{"formula": "Al2 Cu1 Ga1 Hf3 Rh2", "sg": "Amm2", "xc": "r2SCAN", "hull distance [meV atom⁻¹]": 16, "cohesive energy [eV/atom]": 5.64, "density of states at the Fermi energy [per eV per atom]": 0.24, "unrenormalized Sommerfeld coefficient γ0 [mJ/(mol K²)]": 5.04, "crystal density [g/cm3]": 10.4, "formation energy with SOC [eV/atom]": -0.760}
{"formula": "Fe7 Mn2", "sg": "P-3m1", "xc": "r2SCAN", "hull distance [meV atom⁻¹]": 104, "cohesive energy [eV/atom]": 4.24, "density of states at the Fermi energy [per eV per atom]": 0.77, "unrenormalized Sommerfeld coefficient γ0 [mJ/(mol K²)]": 16.47, "crystal density [g/cm3]": 7.39}
{"formula": "Pa1 Rb2 Se4 Y1", "sg": "P2/m", "xc": "r²SCAN+rVV10", "hull distance [meV atom⁻¹]": 30, "cohesive energy [eV/atom]": 4.74, "density of states at the Fermi energy [per eV per atom]": 0.43, "unrenormalized Sommerfeld coefficient γ0 [mJ/(mol K²)]": 8.16, "crystal density [g/cm3]": 5.47, "formation energy with SOC [eV/atom]": -1.771}
{"formula": "In1 La1 Zn2", "sg": "Cmcm", "xc": "r2SCAN", "hull distance [meV atom⁻¹]": 14, "cohesive energy [eV/atom]": 2.81, "density of states at the Fermi energy [per eV per atom]": 0.36, "unrenormalized Sommerfeld coefficient γ0 [mJ/(mol K²)]": 3.36, "crystal density [g/cm3]": 7.18}
{"formula": "Li1 N1 Sn1", "sg": "C2/m", "xc": "r²SCAN+rVV10", "hull distance [meV atom⁻¹]": 49, "cohesive energy [eV/atom]": 3.61, "density of states at the Fermi energy [per eV per atom]": 0.03, "unrenormalized Sommerfeld coefficient γ0 [mJ/(mol K²)]": 0.24, "crystal density [g/cm3]": 5.28, "formation energy with SOC [eV/atom]": -0.309}
{"formula": "O1 Pt3 Ti5", "sg": "P6_3/mcm", "xc": "r2SCAN", "hull distance [meV atom⁻¹]": 0.0, "cohesive energy [eV/atom]": 6.19, "density of states at the Fermi energy [per eV per atom]": 0.84, "unrenormalized Sommerfeld coefficient γ0 [mJ/(mol K²)]": 17.82, "crystal density [g/cm3]": 10.77, "formation energy with SOC [eV/atom]": -1.386}
{"formula": "La7In", "sg": "Fm-3m", "xc": "r2SCAN", "hull distance [meV atom⁻¹]": 47, "cohesive energy [eV/atom]": 3.89, "density of states at the Fermi energy [per eV per atom]": 1.20, "unrenormalized Sommerfeld coefficient γ0 [mJ/(mol K²)]": 22.64, "crystal density [g/cm3]": 6.61}
{"formula": "F2 O4 V3", "sg": "P-1", "xc": "r²SCAN+U", "hull distance [meV atom⁻¹]": 12, "density of states at the Fermi energy [per eV per atom]": 0.03, "unrenormalized Sommerfeld coefficient γ0 [mJ/(mol K²)]": 0.63, "crystal density [g/cm3]": 4.45}
{"formula": "Ga1 Hf4 Ni15", "sg": "P4/mmm", "xc": "r2SCAN", "hull distance [meV atom⁻¹]": 13, "cohesive energy [eV/atom]": 5.35, "density of states at the Fermi energy [per eV per atom]": 0.24, "unrenormalized Sommerfeld coefficient γ0 [mJ/(mol K²)]": 11.4, "crystal density [g/cm3]": 11.26, "formation energy with SOC [eV/atom]": -0.448}
{"formula": "Mn1 Sc3 Zn2", "sg": "P4/mmm", "xc": "r2SCAN", "hull distance [meV atom⁻¹]": 30, "cohesive energy [eV/atom]": 3.32, "density of states at the Fermi energy [per eV per atom]": 0.98, "unrenormalized Sommerfeld coefficient γ0 [mJ/(mol K²)]": 13.92, "crystal density [g/cm3]": 4.72}
{"formula": "LaNiAg", "sg": "Cmcm", "xc": "r2SCAN", "hull distance [meV atom⁻¹]": 19, "cohesive energy [eV/atom]": 4.09, "density of states at the Fermi energy [per eV per atom]": 0.72, "unrenormalized Sommerfeld coefficient γ0 [mJ/(mol K²)]": 5.07, "crystal density [g/cm3]": 7.96}
{"formula": "Ge3 Hf3 Zr2", "sg": "P6_3/mcm", "xc": "r2SCAN", "hull distance [meV atom⁻¹]": 27, "cohesive energy [eV/atom]": 6.04, "density of states at the Fermi energy [per eV per atom]": 0.41, "unrenormalized Sommerfeld coefficient γ0 [mJ/(mol K²)]": 7.60, "crystal density [g/cm3]": 10.06, "formation energy with SOC [eV/atom]": -0.781}
{"formula": "Mg7 Sr2", "sg": "R-3m", "xc": "r2SCAN", "hull distance [meV atom⁻¹]": 14, "cohesive energy [eV/atom]": 1.80, "density of states at the Fermi energy [per eV per atom]": 0.55, "unrenormalized Sommerfeld coefficient γ0 [mJ/(mol K²)]": 11.61, "crystal density [g/cm3]": 2.19}
{"formula": "Ce1 Ge3 Ir1", "sg": "I4mm", "xc": "r2SCAN", "hull distance [meV atom⁻¹]": 0.0, "cohesive energy [eV/atom]": 5.28, "density of states at the Fermi energy [per eV per atom]": 0.28, "unrenormalized Sommerfeld coefficient γ0 [mJ/(mol K²)]": 3.35, "crystal density [g/cm3]": 9.30, "formation energy with SOC [eV/atom]": -0.725, "lab value": "Sommerfeld coefficient 80 mJ/(mol K²) (BaNiSn3 type)"}
{"formula": "Au5 Ni3", "sg": "Cmmm", "xc": "r2SCAN", "hull distance [meV atom⁻¹]": 129, "cohesive energy [eV/atom]": 3.76, "density of states at the Fermi energy [per eV per atom]": 0.67, "unrenormalized Sommerfeld coefficient γ0 [mJ/(mol K²)]": 12.64, "crystal density [g/cm3]": 16.05, "formation energy with SOC [eV/atom]": 0.107}
{"formula": "Y2FeNi2", "sg": "Immm", "xc": "r2SCAN", "hull distance [meV atom⁻¹]": 44, "cohesive energy [eV/atom]": 4.70, "density of states at the Fermi energy [per eV per atom]": 0.62, "unrenormalized Sommerfeld coefficient γ0 [mJ/(mol K²)]": 7.30, "crystal density [g/cm3]": 6.39}